DFT results

ZnMnSiO5 [P-1] / r2SCAN+U / logarithmic derivative of the magnetic moment with respect to volume 0.30 / bulk modulus of elasticity 115 GPa
Fe2VSe4 [C2/m] / r2SCAN / logarithmic derivative of the magnetic moment with respect to volume 0.10